crystal & space group & theory & result \\
\hline
Cu4In3Sn3BiSb & Pm & GGA-PBEsol & unit cell volume 524.6 Å³; number of formula units Z 2 \\
Ag$_2$BaSiTe$_4$ & I222 & r2SCAN+rVV10 & unit-cell volume 503.4 Å³; number of formula units Z 2 \\
Cu$_4$SrAs$_2$ & R$\bar{3}$m & r²SCAN & volume of the unit cell (hexagonal axes) 353.4 Å³; number of atoms in the cell 21 \\
NbTiSi$_4$ & Pmma & PET-OMat-S (machine-learned potential) & unit-cell volume (12 atoms) 176.9 Å³; volume per atom 14.74 Å³ \\